First-principles data

lithium chlorosulfonate (LiSO₃Cl) (space group C2/m) by r²SCAN+rVV10 => volume 16.0 Å³ per atom
Ba₂SnSe₃F₂ (space group Pnma) by r²SCAN+rVV10 => energy above hull 0.0 meV/atom, cohesive energy 4.66 eV/atom, density 5.48 g/cm³, formation energy with spin-orbit coupling -2.431 eV/atom
dititanium oxide (Ti₂O) (space group Pnnm) by r2SCAN meta-GGA => nearest neighbours (Ti–O) 2.10 Å
ruthenium aluminum boride Ru₃Al₂B₂ (space group Cmmm) by r2SCAN meta-GGA => phonon-limited resistivity at 300 K 42.0 μΩ cm
potassium tin zirconium selenide K₂SnZrSe₄ (space group P2/m) by r2SCAN meta-GGA => lattice constant a 7.375 Å, lattice constant b 4.107 Å, lattice constant c 7.826 Å
bismuth metasilicate (Bi₂SiO₅) (space group C2/c), temp. 300 K by r2SCAN meta-GGA => lattice thermal conductivity (a) 1.2 W/(m K), lattice thermal conductivity (b) 1.2 W/(m K), lattice thermal conductivity (c) 1.2 W/(m K)
CsRbLi₂Sn₂S₄ (space group Cm) by HSE06 hybrid DFT (remark: doubtful: it relaxed to a cell whose proportions differ from the given one's by over 8%) => lowest optical phonon at the zone centre (negative if imaginary) 26.99 cm⁻¹
yttrium aluminum nitride Y₃AlN (space group Cmcm) by r2SCAN meta-GGA => elastic constant (C11) 159 GPa, elastic constant (C12) 49.3 GPa, elastic constant (C13) 44.1 GPa, elastic constant (C22) 133 GPa, elastic constant (C23) 52.2 GPa, elastic constant (C33) 160 GPa
terbium calcium oxyborate (Ca₄TbO(BO₃)₃) (space group Cm) by r2SCAN meta-GGA (remark: 4f levels left out) => switching barrier upper bound 401 meV/atom, ideal switching field upper bound 231 MV/cm, non-polar reference's energy above the crystal 401 meV/atom
ZrTi₂NiPd₃As₄ (space group Pm) by r2SCAN meta-GGA => states at the Fermi level per eV per atom of its element (Zr 4d) 0.19, states at the Fermi level per eV per atom of its element (Ti 3d) 0.43, states at the Fermi level per eV per atom of its element (Ni 3d) 0.19, states at the Fermi level per eV per atom of its element (Pd 4d) 0.066, states at the Fermi level per eV per atom of its element (As 4s) 0.004, states at the Fermi level per eV per atom of its element (As 4p) 0.069
CrSn2V3(PO4)6 (space group P1) by r²SCAN+U shifted to the HSE06 gap => calculated onset above band gap 0.00 eV, onset of direct absorption at 10 per μm 1.51 eV, direct absorption at 589 nm 0.81 per μm, efficiency of an ideal solar cell 0.5 μm thick by direct absorption 21.4 %
La4NiS3 (space group P2/c) by r2SCAN meta-GGA => volume 25.8 Å³ per atom